Si$_{16}$V$_7$ (space group F222); r2SCAN meta-GGA; unit cell volume (Z = 8) 2377 Å³
GaNi$_2$Si (space group P6$_3$/mmc); vdW-DF2; volume of the unit cell 110.4 Å³; number of formula units Z 2